| Crystal | Symmetry | Case | Functional | Remark | Result |
|---|---|---|---|---|---|
| ScHfTi | No. 63 | - | r²SCAN | - | magnetic moment per atom 0.00 μ_B/atom |
| RbCdSnBr6 | No. 163 | - | r2SCAN+rVV10 | - | number of electrons in occupied 5p states per Sn atom 1.7; number of electrons in occupied 4p states per Br atom 5.5; bromine 4p band centre (filled states only, valence band top at zero) -2.70 eV |
| tetragonal Cu2CdGeSe4(001) with a rock-salt LiF(100) overlayer | - | - | r2SCAN+rVV10 with HSE06 band edges | - | valence band offset ΔE_v (positive if lower in Cu2CdGeSe4) -4.63 eV; conduction band offset ΔE_c (positive if lower in Cu2CdGeSe4) 6.39 eV |
| LaY3Rh3PtSbTe3 | No. 160 | temperature: 300 | r2SCAN+rVV10 | - | c-axis lattice thermal conductivity at 300 K from the Boltzmann transport equation with r2SCAN 1.89 W/mK |
| BiSbTe3 | No. 160 | - | r2SCAN+rVV10 | - | modulus of rigidity 19 GPa; Young modulus 47 GPa |
| Sc4Te4Se | C2/m | - | r2SCAN+rVV10 | - | volumetric mass density 5.44 g/cm^3; ΔE vs. competing phases 34 meV/atom; cohesive energy per atom 4.78 eV atom⁻¹; DOS(E_F) 0.44 per eV per atom |
| Hf2TaIn | No. 123 | - | r²SCAN | metallic, and in good metals electrons carry most of the heat | carrier thermal conductivity LσT at 300 K calculated with PBEsol 17 W/mK; Pugh's ratio B/G 2.81; v_l 3.73 km/s; v_t 1.83 km/s; v_m 2.06 km/s; Θ_D 223 K; minimum lattice thermal conductivity 0.54 W/mK |
| PdGe2 | No. 58 | - | anisotropic Eliashberg theory in PBEsol | - | T_c (aniso. Eliashberg) 0.5 K |
| rhombohedral PdCoO2(01-12) contact on orthorhombic SrBi2Ta2O9(110) | - | - | r2SCAN+rVV10 with HSE06 band edges | this method failed a lab check: a barrier's change between two metals on one substrate | electron Schottky barrier 0.80 eV; hole Schottky barrier 2.94 eV |
| TiCu2Au2 | No. 12 | - | r²SCAN | - | plasma frequency 3.27 eV; square root of the mean-square Fermi velocity 3.60 ×10⁵ m/s; product of resistivity and mean free path 18.9 ×10⁻¹⁶ Ω m²; minimum plasma frequency 2.73 eV; highest plasma frequency ω_p in any direction 3.68 eV; product of bulk resistivity and mean free path (ρ_0λ) along the optimal axis 14.8 ×10⁻¹⁶ Ω m² |
| Hg2Ge2P3As | No. 5 | - | HSE06 | - | calculated smallest direct gap 0.564 eV; directional harmonic mean hole mass ⟨1/m_h*⟩⁻¹ 0.092 m0 |
| NbNi4Al5 | P4/mmm | - | HSE06 | - | bulk modulus B 169 GPa |
| MnV3(PO4)6 | No. 1 | - | r2SCAN+U shifted to the HSE06 gap | - | calculated offset of the absorption onset above the band gap 0.03 eV; direct absorption onset at α = 10 μm⁻¹ 3.28 eV; α_dir(589 nm) 0.00 per μm; photovoltaic efficiency limit of a 0.5 μm film from direct optical transitions 15.8 % |
| GaN | - | - | r²SCAN | - | Fröhlich coupling constant α for electrons 0.442; electron polaron binding energy E_p 41 meV; m*_pol (electron) 0.20 m0; Fröhlich electron-phonon coupling parameter for holes 1.16; hole-polaron binding energy E_b 108 meV; effective mass of the hole polaron 1.9 m0 |
| CrFe7 | No. 139 | - | r2SCAN + SOC | - | orbital contribution to the Cr magnetic moment with spins oriented along the a axis -0.022 Bohr magnetons |
| CaPt3Ge2 | No. 12 | - | r²SCAN | - | E_f -0.80 eV atom⁻¹ |